Simulation summary

Compound & Space group & Theory & Remark & Result \\
\hline
Co1 S2 Ti3 Zr3 & P-62m, #189 & DFT-HSE06 & - & cell volume V 143.7 Å³; number of formula units Z 1 \\
Ba1 Bi1 Mn1 Pb1 & Imm2, #44 & PET-OMat-S (machine-learned potential) & doubtful: it relaxed to a cell whose proportions differ from the given one's by over 8% & cell volume V 534.9 Å³; number of formula units Z 4 \\
Bi6WO12 & R-3 & DFT-r2SCAN & - & cell volume V (hexagonal axes) 883.9 Å³; number of formula units Z 3 \\
Mo1 Ta1 V4 & Cmmm, #65 & r²SCAN+rVV10 & - & cell volume V 172.8 Å³; number of formula units Z 2 \\
Rh3 Th7 & P6₃mc, #186 & optB88-vdW & - & cell volume V (Z = 2) 550.6 Å³ \\
Co1 Ga6 Ir1 & Pmn2₁, #31 & MACE-MPA-0 (machine-learned potential) & - & cell volume V 268.9 Å³; number of atoms in the cell 16 \\
N1 Pd1 Zr2 & P6₃/mmc, #194 & mBEEF & - & cell volume V (8 atoms) 124.5 Å³ \\
ScVO₄ (scandium vanadate) & Cmcm, #63 & PET-MAD-S 1.6+D3(BJ) (machine-learned potential) & - & cell volume V (24 atoms) 310.0 Å³; volume per atom 12.92 Å³ \\